Computed values

formula  space group  functional  energy above hull [meV/atom]  cohesive energy [eV/atom]  density [g/cm³]
C7H5NO5Sr  P-1, no. 2  r²SCAN+rVV10  161  5.44  2.39